formula	symmetry	system	method	remark	γ [mJ/(mol K²)]
Ag1 Al2 Co6	#69	-	PBEsol+DMFT	-	122.40
manganese disilicide (MnSi2)	-	(001) film, around 15 angstroms thick, outermost silicon swapped out for germanium	PBEsol+DMFT	-	14.409
TiCo2Pt	P4/mmm	-	PBEsol+DMFT	-	11.016
Co2 Sc1 Ti1	#123	(110) surface, 4.2 Å thin film	PBEsol+DMFT	-	13.432
Cr3S2	I4/mmm	-	PBEsol+DMFT	-	24.135
Co3GaAl3	R-3m	-	PBEsol+DMFT	-	21.308
Cs1 O3 Ru1	#166	-	PBEsol+DMFT	-	7.035
Mo5 Nb2 Ta1	#139	-	PBEsol+DMFT	-	10.832
Nb6TlIn	Pm-3	1 + 1 superlattice	PBEsol+DMFT	-	37.872
Ca1 Mn2 N3	#63	-	PBEsol+DMFT	-	16.482
Al12 V1	#204	-	PBEsol+DMFT	-	25.22
Nb1 Sn2 Ta1 Y2	#115	-	PBEsol+DMFT	-	18.918
Nb2WRuO8	Cmmm	-	PBEsol+DMFT	-	14.74
cubic perovskite BaMoO3	Pm-3m	+2.4% biaxial strain in the (001) plane	PBEsol+DMFT	-	9.775
Ga1 Mn2 W1	#123	(110) surface, 8.4 Å thin film	PBEsol+DMFT	-	43.24
Co5 Ir3 Rh1	#44	-	PBEsol+DMFT	-	45.549
Pd1 Pt1 Te6 Zn1	#149	cell parameters taken from PdPtNiTe6	PBEsol+DMFT	-	10.917
Se6 Ti2 W1	#187	-	PBEsol+DMFT	-	3.618
molybdenum mononitride (MoN)	#194	at a pressure of 6 GPa	PBEsol+DMFT	-	1.870
Al1 C1 N1 Nb1	#12	-	PBEsol+DMFT	-	2.748
Co1 Ni3	#139	-	PBEsol+DMFT	-	102.80
Au1 Pd6 Pt1	#123	-	PBEsol+DMFT	-	33.736
Ag1 Rh2 Sn4	#166	(10-11) surface, 3.6 Å thin film	PBEsol+DMFT	-	7.455
Si1 Ti1 Zr1	#189	-	PBEsol+DMFT	-	4.557
Mn2 Si1 W1	#225	(110) surface, 4.1 Å thin film	PBEsol+DMFT	-	35.508
C1 Fe2 Ga1	#12	-	PBEsol+DMFT	not the ground state	27.496
Lu1 Ni3 Si2	#191	-	PBEsol+DMFT	-	9.366
Al1 Ga1 Ge1 La1 Mn2	#99	-	PBEsol+DMFT	-	47.658
LaNi2In2B	P4/mmm	-	PBEsol+DMFT	-	9.660
Ag1 Mo1 Zr2	#123	-	PBEsol+DMFT	-	8.832
Ni3 Sb1	#194	at a pressure of 5 GPa	PBEsol+DMFT	-	11.056
CoAgCu3	R3m	-2% biaxial strain in the (0001) plane	PBEsol+DMFT	-	36.465